First-principles data

| formula | symmetry | functional | result |
|---|---|---|---|
| MnFeNi6 | P4/mmm | DFT-r2SCAN | cell volume 88.16 Å³; number of formula units Z 1; volume per atom 11.02 Å³ |
| CaTiO3 | R-3, no. 148 | DFT-PBEsol | volume of the conventional unit cell (hexagonal axes, 30 atoms) 357.9 Å³ |
| CePd2Al3In5 | Cm, no. 8 | PET-OMat-S (machine-learned potential) | cell volume V (22 atoms) 476.7 Å³; volume per atom 21.67 Å³ |
| Be3Mg5S6Se2 | P3m1, no. 156 | DFT-PBEsol | volume of the conventional unit cell 319.9 Å³; number of atoms in the cell 16 |
| InP | - | WC | unit cell volume (8 atoms) 202.3 Å³ |
| Ag2POF5 | Imm2 | AM05 | unit-cell volume 296.9 Å³; number of formula units Z 2; volume per atom 16.50 Å³ |
| MnNbBO5 | C2/c, no. 15 | r2SCAN+U | volume of the conventional unit cell 338.2 Å³; number of formula units Z 4 |
| Ta2NbV3AsP5 | Cm, no. 8 | SevenNet-0 (machine-learned potential) | conventional cell volume (Z = 2) 361.2 Å³ |